ScRu₀.₅Mn₁.₅ (space group P6₃/mmc), random mixed crystal; r²SCAN; formation energy per atom -0.25 eV/atom
CoNiCu2 (space group P3m1), neutral Cu vacancy (next to 3 Co and 9 Cu), 36-atom cell, from the pure elements; GGA-PBEsol; defect formation energy 1.35 eV